Computed values

We ran r²SCAN+rVV10 on Si19.4P8.2Al5.3O67.2 glass (remark: a learned potential made the glass) and found that its vibrational entropy (300 K) is 1.72 k_B per atom and its vibrational zero-point energy is 104 meV atom⁻¹.
When amorphous C70H30 at 2.425 g/cm³ is calculated with r²SCAN+rVV10 (remark: a learned potential made the glass; the glass is under strong stress), the vibrational entropy (300 K) is 0.473 k_B per atom and the vibrational zero-point energy is 218 meV atom⁻¹.